DFT results

[PBEsol] AuCu2AsTe4 (I-42m, no. 121): E_form = 0.03 eV atom⁻¹
[r2SCAN] beta-RuP4 (P-1), at 300 K: κL along a = 28 W m⁻¹ K⁻¹, κph ∥ b = 28 W m⁻¹ K⁻¹, c-axis lattice thermal conductivity = 27 W m⁻¹ K⁻¹
[vdW-DF-cx] Ca2AgMg (P21/m): calculated band gap = 0.00 eV
[r2SCAN+SOC] potassium palladium hydride (KPdH) (Cmcm, no. 63), (1 0 0)-oriented surface, 5.4 Å film: calculated band gap = 1.15 eV
[r2SCAN] Sr3Co(CN)3 (P63/m): shear modulus μ = 28 GPa, Young's modulus (Y) = 73 GPa
[r2SCAN] gadolinium bismuth oxide (GdBiO3) (R-3, no. 148): average on-site IFC (Gd) = 214 N/m, average on-site IFC (Bi) = 199 N/m, average on-site IFC (O) = 129 N/m
[r2SCAN] PdCrTe3 (R-3): mean atomic volume = 24.9 Å³ per atom
[r2SCAN] intermetallic CaLaCu3 (Cmcm, no. 63): mean atomic volume = 21.9 Å³ per atom